Computed values

At the r²SCAN+rVV10 level, C$_{17}$H$_{14}$CuN$_5$S [P$\bar{1}$, No. 2] shows a single-crystal elastic constant C24 of -0.3 GPa, a single-crystal elastic constant C25 of 0.2 GPa, a single-crystal elastic constant C26 of 1.4 GPa, a single-crystal elastic constant C34 of -1.6 GPa, a single-crystal elastic constant C35 of -5.0 GPa and a single-crystal elastic constant C36 of 1.9 GPa.